First-principles data

According to r2SCAN meta-GGA, F<sub>11</sub>MgRbZr<sub>2</sub> [Cm, monoclinic] has a net magnetization of 0.00 μB/atom.
According to HSE06 hybrid DFT, B<sub>2</sub>CsFO<sub>3</sub> [P3, trigonal] has a net magnetization of 0.00 μB/atom.
At the DFT (PBE) level, BMg<sub>5</sub> [P6/mmm, hexagonal] shows a net magnetization of 0.00 μB/atom.
At the r2SCAN meta-GGA level, CaF<sub>11</sub>KZr<sub>2</sub> [Immm, orthorhombic] shows a net magnetization of 0.00 μB/atom.
At the r2SCAN+rVV10 level, BiO<sub>4</sub>Pa [R-3m, rhombohedral] shows a net magnetization of 0.00 μB/atom.
According to r2SCAN meta-GGA, GePtZr [F-43m, cubic] has a net magnetization of 0.00 μB/atom.
According to r2SCAN meta-GGA, AuCsNa [Cmcm, orthorhombic] has a net magnetization of 0.00 μB/atom.
At the r2SCAN+rVV10 level, Bi<sub>2</sub>SSe<sub>2</sub> [R-3m, rhombohedral] shows a net magnetization of 0.00 μB/atom.
At the HSE06 hybrid DFT level, Cd<sub>3</sub>HgI<sub>4</sub>Se<sub>2</sub> [Pm, monoclinic] shows a net magnetization of 0.00 μB/atom.
According to r2SCAN meta-GGA, HgPtY [P-62m, hexagonal] has a net magnetization of 0.00 μB/atom.
According to r2SCAN meta-GGA, CsIn<sub>2</sub>O<sub>6</sub>Sb [C2/m, monoclinic] has a net magnetization of 0.00 μB/atom.
At the r2SCAN meta-GGA level, CGaSc<sub>3</sub> [Cmcm, orthorhombic] shows a net magnetization of 0.20 μB/atom.